DFT results

| formula | space group | theory | result |
|---|---|---|---|
| WPtAu | P4/nmm | DFT-r2SCAN | cell volume V 97.20 Å³; number of formula units Z 2 |
| Pt3TeS3Se2 | P3m1 | r²SCAN+D3(BJ) | cell volume V 180.5 Å³; number of formula units Z 1; volume per atom 20.05 Å³ |
| Ag2Ga2SeS3 | C2 | DFT-r2SCAN | cell volume V 357.0 Å³; number of formula units Z 2 |
| RbAu(IO3)4 | P1 | DFT-r2SCAN | cell volume V 308.9 Å³; number of atoms in the cell 18; volume per atom 17.16 Å³ |
| InCr3O6 | R3 | PBE+U | cell volume V (hexagonal axes) 329.1 Å³; number of formula units Z 3 |
| Zr4MoAl3 | P4/mmm | DFT-r2SCAN | cell volume V 153.1 Å³; number of atoms in the cell 8 |
| ordered Mg0.75Zn2.25As2 | I212121 | r²SCAN+rVV10 | cell volume V 3325 Å³; number of atoms in the cell 160 |
| Hf4SnC2Se | P-6m2 | DFT-PBEsol | cell volume V (8 atoms) 129.9 Å³ |
| LiH2SI | Pmma | r²SCAN+D4 | cell volume V 197.4 Å³; number of formula units Z 2 |
| Zr2Pt2S2Te3Se3 | Cm | rVV10 | cell volume V 597.6 Å³; number of atoms in the cell 24 |
| ordered Bi2Se0.5Te2.5 | C2/m | DFT-PBEsol | cell volume V (20 atoms) 680.2 Å³ |
| Ta8Ir | I4/mmm | DFT-r2SCAN | cell volume V 314.5 Å³; number of formula units Z 2; volume per atom 17.47 Å³ |